First-principles data

RPBE predicts that MnZn (Pm-3m) (remark: not the ground state) has a unit cell volume (Z = 1) of 28.31 Å³.